MACE-MPA-0 (machine-learned potential) predicts that HfScIr2 (P42/mmc) (remark: doubtful: the cell is unstable against strain in DFT) has a Hill-averaged shear modulus G_H of 35.09 GPa, a polycrystalline Young's modulus (Hill) of 98.35 GPa, a Voigt-Reuss-Hill Poisson ratio ν_VRH of 0.402, a polycrystalline longitudinal elastic wave velocity v_l of 3.822 km/s, a polycrystalline transverse sound velocity of 1.550 km/s and a Θ_D (elastic) of 202.1 K.
PET-OMAD-S (machine-learned potential) predicts that AuCu2Mg (P4/mmm) has a Hill-averaged shear modulus G_H of 48.37 GPa, a polycrystalline Young's modulus (Hill) of 127.8 GPa, a stiffness matrix element C11 of 161.8 GPa, a stiffness matrix element C12 of 101.1 GPa, a stiffness matrix element C13 of 98.05 GPa and a stiffness matrix element C33 of 152.2 GPa.
PET-MAD-S 1.6 (machine-learned potential) gives C4HfMoTi2 (P2/m) a Hill-averaged shear modulus G_H of 159.7 GPa, a polycrystalline Young's modulus (Hill) of 396.8 GPa, a Voigt-Reuss-Hill Poisson ratio ν_VRH of 0.242, a polycrystalline longitudinal elastic wave velocity v_l of 7.614 km/s, a polycrystalline transverse sound velocity of 4.441 km/s and a Θ_D (elastic) of 665.1 K.
PET-MAD-S 1.6 (machine-learned potential) predicts that Al2AsB3P4 (R3m) has a Hill-averaged shear modulus G_H of 72.97 GPa, a polycrystalline Young's modulus (Hill) of 178.7 GPa, a stiffness matrix element C11 of 193.0 GPa, a stiffness matrix element C12 of 30.06 GPa, a stiffness matrix element C13 of 68.30 GPa and a stiffness matrix element C33 of 286.8 GPa.
SevenNet-0 (machine-learned potential) gives Co2ILiO6 (R3) (remark: doubtful: it relaxed to a cell whose proportions differ from the given one's by over 8%) a Hill-averaged shear modulus G_H of 24.02 GPa, a polycrystalline Young's modulus (Hill) of 65.29 GPa, a stiffness matrix element C11 of 147.3 GPa, a stiffness matrix element C12 of 72.24 GPa, a stiffness matrix element C13 of 33.08 GPa and a stiffness matrix element C33 of 132.0 GPa.
SevenNet-0 (machine-learned potential) predicts that MgOSc3 (Cmmm) has a Hill-averaged shear modulus G_H of 30.45 GPa, a polycrystalline Young's modulus (Hill) of 80.58 GPa, an energy relative to the Pm-3m phase of 65.81 meV per atom, a Voigt-Reuss-Hill Poisson ratio ν_VRH of 0.323, a polycrystalline longitudinal elastic wave velocity v_l of 5.925 km/s and a polycrystalline transverse sound velocity of 3.028 km/s.
DFT (r2SCAN) gives O4ScW (Cmmm) a Hill-averaged shear modulus G_H of 93.66 GPa, a polycrystalline Young's modulus (Hill) of 246.2 GPa, a Voigt-Reuss-Hill Poisson ratio ν_VRH of 0.314, a polycrystalline longitudinal elastic wave velocity v_l of 7.032 km/s, a polycrystalline transverse sound velocity of 3.658 km/s and a Θ_D (elastic) of 538.7 K.
PET-OMAD-S (machine-learned potential) predicts that TiW8 (I4/mmm) has a Hill-averaged shear modulus G_H of 107.2 GPa, a polycrystalline Young's modulus (Hill) of 283.8 GPa, a stiffness matrix element C11 of 399.1 GPa, a stiffness matrix element C12 of 199.7 GPa, a stiffness matrix element C13 of 199.6 GPa and a stiffness matrix element C33 of 408.7 GPa.